With PET-OMat-S (machine-learned potential), we obtain for Hf₃TiO₈ [Amm2] a volume of the conventional unit cell of 264.4 Å³ and a number of atoms in the cell of 24.
Calculations on Hf₃SiO₈ [P4̄3m] with HSE06 hybrid DFT yield a unit-cell volume of 122.9 Å³, a number of formula units Z of 1 and a volume per atom of 10.24 Å³.
With rVV10, we obtain for wolframite-type MgWO₄ [P2/c] a unit cell volume of 135.4 Å³ and a number of atoms in the cell of 12.
Calculations on Al₃GaN₄ [Pm] with rev-vdW-DF2 yield a cell volume V of 87.20 Å³ and a number of formula units Z of 1.
With r2SCAN meta-GGA, we obtain for Al₄CO₄ [Cmc2₁] a unit cell volume of 445.6 Å³ and a number of atoms in the cell of 36.
With DFT-LDA, we obtain for Ni₂InSb [Pmma] a unit cell volume of 131.3 Å³ and a number of formula units Z of 2.
Calculations on In₂AlPAs₂ [Pm] with PET-OMAD-S (machine-learned potential) yield a volume of the unit cell (Z = 2) of 305.2 Å³ and a volume per atom of 25.43 Å³.
Calculations on tetragonal BiOI [P4/nmm] with PBE+D3(BJ) yield a unit cell volume (Z = 2) of 146.0 Å³.
With r2SCAN meta-GGA, we obtain for Pb₃WO₆ [Fm3̄m] a volume of the conventional unit cell of 637.7 Å³ and a number of atoms in the cell of 40.
With MACE-MPA-0 (machine-learned potential), we obtain for Mg3CuO4 [Pm-3m] a unit cell volume of 76.72 Å³ and a number of atoms in the cell of 8.
Calculations on Y₂Co₃Si [R3̄m] with DFT (PBEsol) yield a unit cell volume (hexagonal axes) of 264.6 Å³ and a number of formula units Z of 3.
With DFT-LDA, we obtain for Ni₃(BO₃)₂ [Pnnm] a conventional cell volume (22 atoms) of 187.2 Å³.